NbOsB3 (space group Cmcm)
functional: r2SCAN
volume of the unit cell: 190.4 Å³
number of formula units Z: 4

orthorhombic TaPd2Se4 (space group Pnma)
functional: r2SCAN+rVV10
volume of the unit cell: 1172 Å³
number of atoms in the cell: 56
volume per atom: 20.93 Å³

tetragonal TaNbTe8 (space group P422)
functional: AM05
volume of the unit cell: 289.8 Å³
number of formula units Z: 1

Tl2GeOS2 (space group P-1)
functional: r2SCAN+rVV10
volume of the unit cell (12 atoms): 289.7 Å³

KCdPS4 (space group I-4)
functional: SevenNet-0 (machine-learned potential)
volume of the unit cell: 424.7 Å³
number of atoms in the cell: 14

tetragonal BaFeNiAs2 (space group P4/nmm)
functional: PBE
volume of the unit cell: 204.2 Å³
number of formula units Z: 2

tetragonal LaBiO2I2 (space group P4mm)
functional: HSE06+D3
volume of the unit cell (Z = 1): 143.6 Å³

tetragonal KAgC2 (space group P42/mmc)
functional: r2SCAN
volume of the unit cell: 197.4 Å³
number of atoms in the cell: 8